First-principles data

A (201) slab of TiTa2B2 in P4/mbm was studied in r2SCAN meta-GGA, where its energy of fluorine adsorption with the regularized-restored SCAN (r²SCAN) functional equals -2.546 eV.

A (010) slab of Ti2GaGe2Sb in Cmcm (slab: large) was studied in r2SCAN meta-GGA, where its energy of fluorine adsorption with the regularized-restored SCAN (r²SCAN) functional equals -0.37 eV.